phonons alone in r²SCAN, at 300 K gives tetragonal Na2CaAu2 (P4_2/mnm) a mean free path of conduction electrons at 300 K with the r2SCAN meta-GGA of 11.4 nm.